First-principles data

When half-Heusler LuPtSb (space group F-43m) is calculated with PBEsol, the lowest zone-center optical phonon frequency (negative if imaginary) is 140.0 1/cm.
We ran PBE on Cd3AsI3 (space group Cmc21) and found that its total magnetic moment per atom is 0.00 μB/atom.
When a (01-12)-oriented surface of K1 Na1 P2 Th1 (space group No. 164) is calculated with r²SCAN+rVV10, the surface energy per unit area is 0.54 J/m².
We ran r2SCAN on α′-Ag3In (space group Pm-3m) and found that its lowest zone-center optical phonon frequency (negative if imaginary) is 89.41 1/cm.
We ran r²SCAN+rVV10 on Fe1 K1 S2 (space group No. 15) and found that its total magnetic moment per atom is 0.00 μB/atom.
We ran PBE+U on Ca1 Co2 F7 Na1 (space group No. 74) and found that its largest local magnetic moment (spin contribution) is 2.790 μ_B.
We ran r2SCAN on Ag1 Cl6 Cs1 Pd1 (space group No. 216) and found that its theoretical density is 3.71 g/cm^3 and its cohesive energy per atom is 2.68 eV atom⁻¹.
We ran PBEsol, Reuss's bound at 300 K on Lu5Re2C7 (space group Cmmm) and found that its PBEsol Reuss bulk modulus KR at 300 K is 173.4 GPa.